Al0.77La0.23O1.5 glass by r2SCAN+rVV10 (remark: a learned potential made the glass) => vibrational entropy (300 K) 1.97 k_B per atom, zero-point vibrational energy 81.9 meV atom⁻¹
ScNi2Al3 (space group P6/mmm) by r2SCAN => ΔE_hull 31 meV atom⁻¹, crystal binding energy relative to isolated atoms 4.67 eV per atom, DOS at the Fermi level 0.40 per eV per atom, Sommerfeld constant without mass enhancement 5.70 mJ/(mol K²), calculated density 4.56 g/cm^3
monoclinic O4SnTe (space group No. 5) by PET-MAD, harmonic, on a structure that the potential relaxed and DFT didn't => MLIP ratio of the top to the bottom of the first phonon gap (1 if gapless) 1.02, ZPE (MLIP) 64.9 meV atom⁻¹, S_vib (298 K, MLIP) 124.8 J/(mol K)
tetragonal CaGe2MgRh2 (space group No. 99) by PBEsol+DMFT => coefficient of the T-linear term in the electronic heat capacity 6.876 mJ/(mol K²)
tetragonal Cl4KTl (space group No. 88) by r2SCAN+rVV10 => vibrational entropy at 50 K 53.4 J/(mol K), vibrational entropy at 100 K 116.4 J/(mol K), vibrational entropy at 200 K 202.8 J/(mol K), vibrational entropy at 298 K 258.6 J/(mol K), vibrational entropy at 600 K 360.6 J/(mol K), vibrational entropy at 1000 K 436.8 J/(mol K)
tetragonal AgAl7Sr2 (space group No. 115) by r2SCAN => ΔE_hull 19 meV atom⁻¹, crystal binding energy relative to isolated atoms 3.43 eV per atom, DOS at the Fermi level 0.25 per eV per atom, Sommerfeld constant without mass enhancement 5.9 mJ/(mol K²), calculated density 3.56 g/cm^3
tetragonal GaSn2Zn (space group No. 123) by r2SCAN => ΔE_hull 245 meV atom⁻¹, crystal binding energy relative to isolated atoms 2.46 eV per atom, DOS at the Fermi level 0.43 per eV per atom, Sommerfeld constant without mass enhancement 4.04 mJ/(mol K²), calculated density 7.02 g/cm^3, SOC-corrected formation energy 0.249 eV per atom
amorphous Ti47Si31Nb22 oxide by r2SCAN+rVV10 (remark: a learned potential made the glass) => vibrational entropy (300 K) 2.03 k_B per atom, zero-point vibrational energy 83.1 meV atom⁻¹
tetragonal CrPd2Pt5 (space group No. 139) by r2SCAN => ΔE_hull 0.0 meV atom⁻¹, crystal binding energy relative to isolated atoms 5.21 eV per atom, DOS at the Fermi level 1.34 per eV per atom, Sommerfeld constant without mass enhancement 25.28 mJ/(mol K²), calculated density 17.21 g/cm^3, SOC-corrected formation energy -0.195 eV per atom
orthorhombic As3Ca3Ga (space group No. 62) by first-order quasi-harmonic phonons in HSE06 (with r2SCAN's k-mesh correction) => HSE06-calculated bulk modulus in the Reuss approximation at T = 300 K 45.0 GPa, linear expansion coefficient α averaged over 300–1000 K with the HSE06 hybrid functional 15.3 ppm/°C, αL (directional avg., 300 K, HSE06) 14.8 ppm/°C, average Grüneisen parameter at 300 K (HSE06) 1.31, HSE06 isobaric heat capacity at 300 K 168.7 J/(mol K), thermal pressure coefficient γV at 300 K calculated with HSE06 2.08 MPa/K
La2Pd2Ga3 (space group C2/m) by r2SCAN => ΔE_hull 83 meV atom⁻¹, crystal binding energy relative to isolated atoms 4.30 eV per atom, DOS at the Fermi level 0.48 per eV per atom, Sommerfeld constant without mass enhancement 7.98 mJ/(mol K²), calculated density 7.98 g/cm^3
rhombohedral AsGa2N (space group No. 160) by PBEsol => softest optical mode frequency at q = 0 (negative if unstable) 77.59 cm⁻¹, average linear CTE at 300 K 7.684 ppm/°C, in-plane (⊥ c) coefficient of linear thermal expansion at 300 K 7.732 ppm/°C, αc at 300 K 7.589 ppm/°C, Grüneisen γ(300 K) 1.010, heat capacity at constant pressure (300 K) 88.12 J/(mol K)